First-principles data

Within DFT (r2SCAN), AgY2Cd (P4/mmm) (ε_biax = -1.2% in the (001) plane) is found to have a lowest optical phonon frequency at Γ (imaginary shown as negative) of 81.88 cm⁻¹.

Within DFT (PBEsol), SnSi7C8 (R3m) is found to have a lowest optical phonon frequency at Γ (imaginary shown as negative) of 76.90 cm⁻¹, an average lattice thermal conductivity at 300 K of 152.5 W/mK, a κL perpendicular to c at 300 K of 201.5 W/mK, a lattice thermal conductivity in the c direction at 300 K of 54.30 W/mK and an average κL at 300 K (isotopically pure) of 186.5 W/mK.